First-principles data

crystal  symmetry  system  theory  position of the highest filled 4f level by r2SCAN+U [eV]  position of the lowest empty 4f level by r2SCAN+U [eV]
RbEuAs2O7  R3m  U: 5, valence: 3  r²SCAN+U, with Eu³⁺ and U = 5 eV  -3.3  2.5